Simulation summary

We ran DFT-LDA on Pb2ZrSnO6 (space group I4mm) and found that its cell volume V is 271.9 Å³ and its number of atoms in the cell is 20.
When In6N2P2SbAs (space group P1) is calculated with GGA-PBEsol, the unit-cell volume is 278.2 Å³ and the number of atoms in the cell is 12.
We ran r²SCAN+rVV10 on BaP3 (space group P21/c) and found that its cell volume V is 399.4 Å³ and its number of atoms in the cell is 16.
When TaV2C2 (space group R-3m) is calculated with PET-OMAD-S (machine-learned potential), the volume of the unit cell (hexagonal axes) is 162.8 Å³ and the number of atoms in the cell is 15.
When In2PBi (space group R3m) is calculated with GGA-PBE, the volume of the conventional unit cell (hexagonal axes, Z = 3) is 395.0 Å³.
When MgWO4 (space group P2/c) is calculated with r²SCAN, the unit cell volume (12 atoms) is 146.0 Å³.
We ran SevenNet-0 (machine-learned potential) on GaAl (space group Cm) and found that its unit cell volume is 209.4 Å³, its number of formula units Z is 6 and its volume per atom is 17.45 Å³.
We ran r²SCAN+U on CaCu2GaF8 (space group C2/m) and found that its unit cell volume (24 atoms) is 305.8 Å³.